DFT results

- orthorhombic Yb-Au-In compound YbAuIn<sub>2</sub> [No. 63]: GGA-PBEsol unit cell volume 361.7 Å³, number of formula units Z 4
- rhombohedral ordered In<sub>0.75</sub>Ga<sub>0.25</sub>Sb [No. 160]: r²SCAN unit cell volume (hexagonal axes, 24 atoms) 808.1 Å³
- MgPd4GaAl2 [R-3m]: r²SCAN unit cell volume (hexagonal axes) 349.9 Å³, number of formula units Z 3
- tetragonal Ac<sub>3</sub>CmSb<sub>4</sub> [No. 139]: r²SCAN unit cell volume 601.8 Å³, number of atoms in the cell 16, volume per atom 37.61 Å³
- monoclinic lanthanum iridium germanide La<sub>2</sub>IrGe<sub>2</sub> [No. 12]: r²SCAN unit cell volume (20 atoms) 479.0 Å³
- trigonal lithium manganese copper oxide Li<sub>14</sub>MnCuO<sub>9</sub> [No. 143]: PET-OMat-S (machine-learned potential) unit cell volume 236.0 Å³, number of formula units Z 1
- rhombohedral Mg<sub>6</sub>P<sub>3</sub>Br<sub>2</sub>Cl [No. 155]: PET-OMAD-S+D3(BJ) (machine-learned potential) unit cell volume (hexagonal axes, 36 atoms) 816.9 Å³, volume per atom 22.69 Å³
- tetragonal Mg-Nb-Zn compound Mg<sub>2</sub>NbZn<sub>3</sub> [No. 123]: r²SCAN+SOC unit cell volume 99.23 Å³, number of formula units Z 1
- Ge4S5Se3 [Pm]: PBE+D3(BJ) unit cell volume 245.8 Å³, number of formula units Z 1
- W2CoIr [P4/mmm]: r²SCAN unit cell volume (4 atoms) 56.20 Å³
- orthorhombic barium calcium hafnium oxide BaCaHf<sub>2</sub>O<sub>6</sub> [No. 25]: GGA-PBE unit cell volume 144.0 Å³, number of formula units Z 1
- CaBe2N2 [I4/mcm]: GGA-PBEsol unit cell volume 206.9 Å³, number of formula units Z 4
- NbFeSb [F-43m]: PET-OMat-S (machine-learned potential) unit cell volume (Z = 4) 211.8 Å³
- hexagonal Fe-Ni compound FeNi<sub>7</sub> [No. 187]: r²SCAN unit cell volume (Z = 1) 85.57 Å³
- tetragonal Ba<sub>3</sub>InS<sub>4</sub>Cl [No. 140]: HSE unit cell volume (Z = 4) 1022 Å³
- tetragonal ordered Cd<sub>0.5</sub>Zn<sub>0.5</sub>Te [No. 115]: PET-OMAD-S (machine-learned potential) unit cell volume 124.1 Å³, number of atoms in the cell 4
- InGaSb2 [P3m1]: PET-OMAD-S (machine-learned potential) unit cell volume 126.2 Å³, number of formula units Z 1
- trigonal Ba<sub>2</sub>PtSiO<sub>6</sub> [No. 164]: r²SCAN unit cell volume 142.7 Å³, number of atoms in the cell 10
- tetragonal barium tin titanium oxide Ba<sub>2</sub>SnTiO<sub>6</sub> [No. 123]: GGA-PBE unit cell volume (Z = 1) 139.1 Å³
- trigonal cesium potassium cadmium phosphide CsKCd<sub>2</sub>P<sub>2</sub> [No. 164]: HSE unit cell volume (6 atoms) 183.3 Å³
- orthorhombic Mg<sub>5</sub>Se<sub>4</sub>S [No. 36]: HSE unit cell volume 1022 Å³, number of formula units Z 4
- hexagonal Bi<sub>2</sub>Si<sub>3</sub>Se<sub>9</sub> [No. 176]: HSE06+D3 unit cell volume (Z = 2) 861.9 Å³
- W6CdSiSe6 [P-6]: GFN1-xTB (tight binding) unit cell volume (Z = 1) 283.8 Å³
- orthorhombic Li<sub>3</sub>ClI<sub>2</sub> [No. 44]: WC unit cell volume 334.1 Å³, number of atoms in the cell 12
- rhombohedral sodium niobium oxide Na<sub>7</sub>NbO<sub>6</sub> [No. 146]: r²SCAN unit cell volume (hexagonal axes) 543.3 Å³, number of atoms in the cell 42
- zinc-blende MgS: r²SCAN unit cell volume 180.7 Å³, number of atoms in the cell 8, volume per atom 22.58 Å³
- orthorhombic cadmium mercury sulfide Cd<sub>4</sub>HgS<sub>5</sub> [No. 44]: GGA-PBEsol unit cell volume 499.0 Å³, number of formula units Z 2
- orthorhombic potassium bismuth ruthenium oxide KBiRu<sub>2</sub>O<sub>6</sub> [No. 44]: SevenNet-l3i5 (machine-learned potential) unit cell volume 250.8 Å³, number of atoms in the cell 20
- CdHg3Te4 [Amm2]: GGA-PBEsol unit cell volume 584.2 Å³, number of atoms in the cell 16
- ZrWGe [I4/mmm]: GGA-PBEsol unit cell volume (Z = 4) 209.3 Å³, volume per atom 17.44 Å³
- zinc-blende InP: GGA-PBE unit cell volume 214.6 Å³, number of formula units Z 4
- cubic cesium molybdenum nitride CsMoN<sub>2</sub> [No. 227]: r²SCAN unit cell volume 657.0 Å³, number of atoms in the cell 32